Calculated properties

Within r²SCAN, the (100) surface of Ca4Zn3In (I4/mmm) (7.8 Å film) is found to have a mean distance to the nearest neighbour of 3.137 Å, a distance between the film's outermost nuclei of 5.501 Å and a shortest distance between two atoms of 3.026 Å.
The (110) facet of LiZrPtGa (F-43m, cubic) (film thickness 11.1 Å) was studied in r²SCAN, where its mean distance to the nearest neighbour equals 2.632 Å, its distance between the film's outermost nuclei equals 11.62 Å and its shortest distance between two atoms equals 2.558 Å.
Within r²SCAN, a nanosheet of ordered Hf0.8Zr0.2Se2 (+0.75% equibiaxial in-plane strain) is found to have a mean distance to the nearest neighbour of 2.682 Å, a height between the outermost atoms of 3.087 Å, a shortest distance from Zr to its first shell of neighbours of 2.703 Å and a longest distance from Zr to its first shell of neighbours of 2.703 Å.
Within r²SCAN, CoNi3Si8 (Cmmm, orthorhombic) (under biaxial strain of +2.25% in the (010) plane, other dimensions fixed) is found to have a mean distance to the nearest neighbour of 2.332 Å, a shortest distance from Co to its first shell of neighbours of 2.318 Å and a longest distance from Co to its first shell of neighbours of 2.333 Å.